With r2SCAN+U, we obtain for Rb2PuI4Cl2 (space group C2/m) a net moment of 0.0 μB per atom.
With DFT (r2SCAN), we obtain for SnPd₅Mn (space group P4/mmm) (remark: metallic, and in good metals electrons carry most of the heat) a bulk over shear modulus of 3.04, a longitudinal sound speed of 4.54 km/s, a transverse sound speed of 2.17 km/s, a mean sound speed of 2.44 km/s, a Debye temperature of 285 K and a minimum lattice thermal conductivity of 0.76 W/(m K).
With PBEsol on HSE06 bands + SOC, we obtain for Ga2AlP2As (space group P3m1) (+2.4% biaxial strain in the (0001) plane) an electron mobility at 300 K (mean over directions) of 567.6 cm²/(V s), an electron mobility at 300 K (in the strained plane, on average) of 834.2 cm²/(V s), an electron mobility at 300 K (normal to the strained plane) of 34.44 cm²/(V s), a hole mobility at 300 K (mean over directions) of 365.6 cm²/(V s), a hole mobility at 300 K (in the strained plane, on average) of 158.6 cm²/(V s) and a hole mobility at 300 K (normal to the strained plane) of 779.5 cm²/(V s).
With r2SCAN+rVV10, we obtain for Tl₂TeBr₂Cl₄ (space group I4/m) a field gradient Vzz (Tl) of -1.46 ×10²¹ V/m², a field gradient's asymmetry (Tl) of 0.00, a field gradient Vzz (Te) of -7.02 ×10²¹ V/m², a field gradient's asymmetry (Te) of 0.00, a field gradient Vzz (Br) of 31.1 ×10²¹ V/m² and a field gradient's asymmetry (Br) of 0.00.
Calculations on SnSi₅C₆ (space group C222) with DFT (r2SCAN) yield a computed widest gap near the Fermi level of 1.748 eV and a computed gap between filled and empty levels of 1.748 eV.
With DFT-PBEsol, we obtain for TiVO4 (space group I-4m2) (+1.5% biaxial strain in the (001) plane, other dimensions held) a density of states within about 0.2 eV of the Fermi level of 0.545 states/eV per atom, a spin polarisation near the Fermi level of 91.12 %, a largest spin moment on one atom of 0.931 μB, an energy relative to the unstrained cell of 7.263 meV/atom and a mean in-plane stress, positive in tension of 7.232 GPa.
With DFT (r2SCAN), we obtain for the Te 3d core level of hafnium pentatelluride (space group Cmcm) (reference: NiTe2, in space group 164) a binding energy from the Fermi level of 572.92 eV, a binding energy shift of 0.30 eV, an initial state part of the shift of -0.01 eV and a screening part of the shift of 0.32 eV.
Calculations on a random alloy of Ta0.25W0.75 (space group Im-3m) with DFT (r2SCAN) yield an energy of formation of -0.1 eV per atom.
With r2SCAN+rVV10, we obtain for the (100) surface of Zn3TeS2 (space group Cmc21) a surface semilocal electron affinity of 3.53 eV and a surface semilocal ionisation energy of 5.93 eV.
With DFT (r2SCAN), we obtain for Mn₄Ta₃Hf (space group P4/mmm) a resistivity times mean free path along worst axis of 15.9 ×10⁻¹⁶ Ω m² and a spin polarisation of current of 0.0 %.
With r2SCAN+rVV10, we obtain for Rb8At3Br4 (space group C2/m) an electrons outside the atoms per formula unit of 0.47.
Calculations on LiLa2AgO2Se2 (space group P-4m2) with DFT (r2SCAN) yield an electron mass (in the ab plane) of 0.34 m_e and an electron mass (along c) of 0.44 m_e.